ZrPtSe$_{4}$ (P2/m) by r2SCAN+D3(BJ) => unit-cell volume 140.3 Å³, number of atoms in the cell 6, volume per atom 23.38 Å³
CsNbS$_{2}$ (R3m) by r2SCAN meta-GGA => unit-cell volume (hexagonal axes, 12 atoms) 271.3 Å³, volume per atom 22.61 Å³